DFT results

tetragonal ordered Mg1.5Cd0.5SnO3 (P4mm) by rev-vdW-DF2 => unit-cell volume (12 atoms) 197.0 Å³
InTe (P63/mmc) by PBE+D4+SOC => unit-cell volume 282.3 Å³, number of formula units Z 4, volume per atom 35.29 Å³
rhombohedral Ti4Mo2Mn7 (R-3m) by DFT (r2SCAN) => unit-cell volume (hexagonal axes) 554.6 Å³, number of atoms in the cell 39, volume per atom 14.22 Å³
Li2Pd3Zn (P4/mmm) by DFT (r2SCAN) => unit-cell volume (6 atoms) 79.73 Å³
cubic Sr7MgSn8F48 (Fm-3m) by r2SCAN0 => unit-cell volume (Z = 4) 5102 Å³
tetragonal Be2Y2SiO7 (P-42_1m) by DFT (r2SCAN) => unit-cell volume 252.3 Å³, number of atoms in the cell 24, volume per atom 10.51 Å³
B20 MnSi (P213) by PET-OMat-S (machine-learned potential) => unit-cell volume (Z = 4) 92.46 Å³
rhombohedral ordered CdSe0.75Te0.25 (R3m) by optB88-vdW => unit-cell volume (hexagonal axes, 24 atoms) 744.2 Å³